| Compound | Space group | Theory | Remark | Result |
|---|---|---|---|---|
| NbVN2 | Imm2 | PBEsol+DMFT | - | electronic heat capacity coefficient γ 0.792 mJ/(mol K²) |
| amorphous Co78Ta11C6Mo5 | - | r2SCAN | a learned potential made the glass | vibrational entropy at 300 K 3.66 k_B per atom; zero-point energy 37.4 meV/atom |
| BaSrZnIn | F-43m | r2SCAN | - | energy above hull 58 meV/atom; cohesive energy 2.27 eV/atom; states at Fermi level 0.90 per eV per atom; unenhanced Sommerfeld coefficient 8.48 mJ/(mol K²); density 4.90 g/cm³ |
| NiSb$_{2}$ co-doped with Pt (1 of 8 Ni sites) and Bi (5 of 16 Sb sites) | - | r2SCAN | it fails the test of stability | volume change on forming from the elements -13.6 %; heat of formation -0.164 eV/atom; energy above competing phases 0.057 eV/atom |
| TiCoNiGa | F$\bar{4}$3m | r2SCAN | - | energy above hull 0.0 meV/atom; cohesive energy 4.77 eV/atom; states at Fermi level 0.21 per eV per atom; unenhanced Sommerfeld coefficient 1.96 mJ/(mol K²); density 7.82 g/cm³ |
| AlAsO4 | Cmmm | r2SCAN, harmonic, at constant volume | - | harmonic heat capacity at 298 K by r2SCAN 96.0 J/(mol K) |
| CuPt$_{4}$S$_{8}$ | R$\bar{3}$m | r2SCAN | - | energy above hull 78 meV/atom; cohesive energy 4.23 eV/atom; states at Fermi level 0.18 per eV per atom; unenhanced Sommerfeld coefficient 5.5 mJ/(mol K²); density 7.37 g/cm³; formation energy with spin-orbit coupling -0.368 eV/atom |
| ScCuZn | Amm2 | r2SCAN | - | energy above hull 12 meV/atom; cohesive energy 3.46 eV/atom; states at Fermi level 0.61 per eV per atom; unenhanced Sommerfeld coefficient 4.32 mJ/(mol K²); density 6.19 g/cm³ |
| TiPt$_{8}$Cu$_{2}$ | C2/m | r2SCAN | - | energy above hull 53 meV/atom; cohesive energy 5.67 eV/atom; states at Fermi level 0.78 per eV per atom; unenhanced Sommerfeld coefficient 20.4 mJ/(mol K²); density 17.9 g/cm³; formation energy with spin-orbit coupling -0.386 eV/atom |
| Ba$_{3}$Pt$_{2}$Ga$_{9}$ | Immm | r2SCAN | - | energy above hull 92 meV/atom; cohesive energy 3.64 eV/atom; states at Fermi level 0.38 per eV per atom; unenhanced Sommerfeld coefficient 12.6 mJ/(mol K²); density 7.42 g/cm³; formation energy with spin-orbit coupling -0.563 eV/atom |
| HfCo$_{2}$Ga$_{5}$ | I4/mmm | r2SCAN | - | energy above hull 38 meV/atom; cohesive energy 4.05 eV/atom; states at Fermi level 0.35 per eV per atom; unenhanced Sommerfeld coefficient 6.56 mJ/(mol K²); density 9.42 g/cm³; formation energy with spin-orbit coupling -0.297 eV/atom |
| Ag$_{3}$P$_{2}$O$_{7}$ | Imma | r2SCAN | - | vibrational entropy (50 K) 47 J/(mol K); vibrational entropy (100 K) 110 J/(mol K); vibrational entropy (200 K) 211 J/(mol K); vibrational entropy (298 K) 289 J/(mol K); vibrational entropy (600 K) 458 J/(mol K); vibrational entropy (1000 K) 600 J/(mol K) |